First-principles data

[r²SCAN] Sr2Ir2Al [C2/c]: unscreened Drude plasma energy = 2.69 eV, lowest principal unscreened plasma frequency = 2.29 eV, lowest volume plasmon energy Ep = 10.99 eV, opaque-surface solar absorptance α_sol = 52 %, VLT (10 nm film) = 30 %, energy width ΔE of the hyperbolic window = 0.00 eV
[r²SCAN] Ba2Ag5Ga3 [P-4m2]: unscreened Drude plasma energy = 4.04 eV, lowest principal unscreened plasma frequency = 2.87 eV, lowest volume plasmon energy Ep = 8.95 eV, localized surface plasmon resonance quality factor −ε1/ε2 at 633 nm = 0.82, opaque-surface solar absorptance α_sol = 34 %, VLT (10 nm film) = 29 %